Simulation summary

[PBEsol] BaLaNi2As2 in P-3m1, (11-20) surface, 8.2 Å film: electronic density of states near the Fermi level (within about 0.2 eV) = 1.013 states/eV per atom
[HSE06] La₄AsTe₃ in R3̄m, no. 166: electronic density of states near the Fermi level (within about 0.2 eV) = 0.417 states/eV per atom
[HSE06] Ba4Pt in Pm-3m: electronic density of states near the Fermi level (within about 0.2 eV) = 0.754 states/eV per atom
[HSE06] Pd4Au in Immm, +1% biaxial strain in the (010) plane: electronic density of states near the Fermi level (within about 0.2 eV) = 0.910 states/eV per atom